First-principles data

compound & symmetry & method & remark & result \\
\hline
niobium-germanium(110) (Pm$\bar{3}$n)/indium arsenide (110) (F$\bar{4}$3m) & - & r2SCAN+rVV10 & this method failed a lab check: work of separation & separation work 2.94 J/m^2 \\
V7Ga3 & C2/m & r2SCAN meta-GGA & - & bulk modulus K 141 GPa \\